Calculations on Sc3HfSn2C2 [P3m1, No. 156] with DFT (PBEsol) yield a lowest Γ-point phonon frequency excluding acoustic modes (imaginary reported as negative) of 59.84 cm-1, a ρab (phonon-limited, 300 K) of 13.46 μΩ-cm, a c-axis ρe-ph at 300 K of 278.1 μΩ-cm, an electron-phonon interaction constant lambda of 0.278 and an electron mean free path λ (300 K) of 9.617 nm. With DFT (r2SCAN), we obtain for Y2AlSn2 [P4/mbm] a plasma energy of 3.21 eV, an rms band velocity at the Fermi level of 4.25 ×10⁵ m/s, an interconnect figure of merit ρλ of 22.1 ×10⁻¹⁶ Ω m², a smallest principal plasma frequency of 3.18 eV, a maximum plasma frequency of 3.28 eV and a product of resistivity and electron mean free path along the most favourable axis of 21.9 ×10⁻¹⁶ Ω m².